DFT results

- Sc3ZrTc8 (space group P3m1), (10-12) surface plane: r2SCAN surface energy 2.50 J/m2
- LaFeSiN (space group P4/nmm): r2SCAN+SOC spin magnetisation 0.36 T
- Ti4O5 (space group I4/m): r2SCAN calculated band gap 0.00 eV
- Ca2VO4 (space group I-42d): r2SCAN+U Neel temperature 9.8 K, mean field temperature 15 K, Curie Weiss temperature -15 K, magnon bandwidth 8.0 meV, fastest magnon speed 3.3 km/s, slowest magnon speed 2.1 km/s
- LaCdIn5 (space group P4/mmm): optB88-vdW formation energy -0.22 eV/atom
- Sc3InO6 (space group R3), temperature: 900, bands: hse06, carriers: electrons, doping: 19: perturbation theory (r2SCAN) electronic permittivity, as AMSET was given it 4.4
- C13H15NO4Zn (space group P-1): r2SCAN+rVV10 electrons per atom (filled shells, C 2p) 2.7, band centre from the valence band top (filled shells, C 2p) -5.54 eV, electrons per atom (filled shells, O 2p) 4.7, band centre from the valence band top (filled shells, O 2p) -4.37 eV
- NbSnPtTe6 (space group R3): HISS+SOC density of states within about 0.2 eV of the Fermi level 0.350 states/eV per atom
- diiron trioxide (Fe2O3) (space group C2/m), element: Fe: harmonic phonons (r2SCAN+U, with PBEsol+U's Born charges) root-mean-square displacement of Fe along one axis at 0 K by r2SCAN+U 0.0394 Å, root-mean-square displacement of Fe along one axis at 298 K by r2SCAN+U 0.07 Å
- RuAsSe (space group P21): mTASK electron effective mass 1.68 m_e
- Sn2GePb5 (space group Pm), +3% biaxial strain parallel to (001): HSE06 (remark: doubtful) energy relative to the unstrained cell 14.50 meV/atom
- Pd(SeO3)2 (space group P21/c): r2SCAN shifted to the HSE06 gap refractive index at long wavelengths 2.27, electronic permittivity 5.16, refractive index at 589 nm 2.43, birefringence at long wavelengths 0.150, birefringence at 589 nm 0.188, Abbe number 9.0